Computed values

[r2SCAN+rVV10] monoclinic Y2CoSe2F4 [Cm]: unit cell volume (72 atoms) = 1130 Å³
[PET-OMat-S (machine-learned potential)] A15 V3Sb: unit cell volume (8 atoms) = 120.1 Å³
[LDA] ZnTe [F-43m]: cell volume V (8 atoms) = 213.7 Å³
[r2SCAN] tetragonal TiWO5 [P4/n]: conventional cell volume (14 atoms) = 188.3 Å³
[r2SCAN+rVV10] monoclinic Pb3SBr4 [P21/m]: unit cell volume = 497.0 Å³, number of atoms in the cell = 16
[PBEsol] tetragonal SrLa2InN [P4/mmm]: conventional cell volume = 133.0 Å³, number of formula units Z = 1
[PBEsol] cubic PtTe2 [Fd-3m]: unit-cell volume (Z = 16) = 1371 Å³, volume per atom = 28.56 Å³
[PBEsol] orthorhombic VCo [Cmmm]: unit-cell volume = 90.47 Å³, number of formula units Z = 4